Task: estimate the r2SCAN meta-GGA result for VPd$_4$Au$_3$ [Fmmm, #69] (-3% (001) biaxial strain).
Answer: net spin moment 0.00 Bohr magnetons per atom

Q: What does r2SCAN+rVV10 give for SrAgBiS3 [P21/m]?
A: The average Ag Bader charge is 0.26 e, the average Sr Bader charge is 1.55 e, the average Bi Bader charge is 1.38 e and the average S Bader charge is -1.06 e.

Task: estimate the RS-DDH result for the Sc$_\text{Zn}$ defect in ZnTe [P6$_4$22, #181] (1-in-12 replacement) (remark: doubtful).
Answer: total spin magnetic moment of the cell 0.500 Bohr magnetons and largest on-site spin moment 0.216 Bohr magnetons

Task: estimate the r2SCAN shifted to the HSE06 gap with spin–orbit coupling result for Ge$_4$TeSe$_3$ [R3m, #160].
Answer: RI at 589 nm (polarization ⊥ c) 5.36 and refractive index n$_c$ at 589 nm 5.07